Compound, Symmetry, Method, Result
Ta6NiAu, Pm-3, DFT (r2SCAN), energy above the ground-state hull 104 meV atom⁻¹; cohesive energy 7.03 eV/atom; electronic density of states at the Fermi level N(EF) 1.42 per eV per atom; bare Sommerfeld coefficient 26.72 mJ/(mol K²); theoretical density 16.37 g cm⁻³; DFT+SOC formation energy -0.068 eV/atom
NiO3PScSr2, P4/nmm, DFT (r2SCAN), energy above the ground-state hull 0.0 meV atom⁻¹; cohesive energy 5.65 eV/atom; electronic density of states at the Fermi level N(EF) 0.18 per eV per atom; bare Sommerfeld coefficient 3.28 mJ/(mol K²); theoretical density 4.79 g cm⁻³